SrLa2Sc2O7 in I4/mmm
functional: HSE06
theoretical lowest direct bandgap: 5.06 eV

MnYTeO6 in C2/c
functional: HSE06
theoretical lowest direct bandgap: 3.22 eV
theoretical band gap in the presence of spin-orbit coupling: 3.20 eV

CaCrF6 in Fm-3m
functional: HSE06
theoretical lowest direct bandgap: 3.31 eV

Zn2MgSeO6 in C2/c
functional: HSE06
theoretical lowest direct bandgap: 3.54 eV
theoretical band gap in the presence of spin-orbit coupling: 3.51 eV

FeYF5 in C2/c
functional: HSE06
theoretical lowest direct bandgap: 4.35 eV

C16H18N2O3S in P-1
functional: HSE06
theoretical lowest direct bandgap: 3.50 eV
theoretical band gap in the presence of spin-orbit coupling: 3.47 eV

CsTl2AlF6 in R-3m
functional: HSE06
theoretical lowest direct bandgap: 5.75 eV
theoretical band gap in the presence of spin-orbit coupling: 5.56 eV
theoretical Eg^dir (with SOC): 5.56 eV

OsTbBa2O6 in Fm-3m
functional: HSE06
remark: 4f levels left out
theoretical lowest direct bandgap: 2.15 eV

lead sesquioxide in P2_1/c, structure from r2SCAN relaxation
functional: G0W0 from r2SCAN
theoretical lowest direct bandgap: 2.32 eV

AuFrH3 in I4/mmm
functional: HSE06
theoretical lowest direct bandgap: 4.00 eV
theoretical band gap in the presence of spin-orbit coupling: 3.70 eV
theoretical Eg^dir (with SOC): 3.91 eV

Sn2Ag2Ge3P6 in I-42m
functional: HSE06
theoretical lowest direct bandgap: 0.63 eV

Sr2BiGaO5 in Cmc21
functional: HSE06
theoretical lowest direct bandgap: 3.29 eV
theoretical band gap in the presence of spin-orbit coupling: 2.79 eV
theoretical Eg^dir (with SOC): 3.01 eV

B3 beryllium sulfide
functional: optB86b-vdW
theoretical lowest direct bandgap: 5.64 eV

Cd5SeS4 in Cmc21
functional: HSE06
theoretical lowest direct bandgap: 2.04 eV

Li2CeAlH8 in P-1
functional: HSE06
theoretical lowest direct bandgap: 2.72 eV

BeNaRbI4 in P2_1/m
functional: r2SCAN+rVV10
theoretical lowest direct bandgap: 4.36 eV
theoretical band gap in the presence of spin-orbit coupling: 4.15 eV

Sn3B4O9 in P2_1/c
functional: HSE06
theoretical lowest direct bandgap: 3.71 eV
theoretical band gap in the presence of spin-orbit coupling: 3.68 eV
theoretical Eg^dir (with SOC): 3.70 eV

Ag3BeF5 in I4/mcm
functional: r2SCAN
theoretical lowest direct bandgap: 1.31 eV

KCaPrBr6 in P-31c
functional: HSE06
remark: 4f levels left out
theoretical lowest direct bandgap: 5.46 eV

Pu2MnSrN4 in Cmcm
functional: HSE06
theoretical lowest direct bandgap: 1.35 eV

VKS2 in C2/c
functional: HSE06
theoretical lowest direct bandgap: 1.96 eV

monoclinic SiP2O7 in P21/c
functional: HSE06
theoretical lowest direct bandgap: 8.24 eV
theoretical band gap in the presence of spin-orbit coupling: 8.24 eV

RbFe3C4O12 in C2
functional: HSE06
theoretical lowest direct bandgap: 0.91 eV

LuSeCl in Pmmn
functional: HSE06
theoretical lowest direct bandgap: 3.14 eV
theoretical band gap in the presence of spin-orbit coupling: 3.00 eV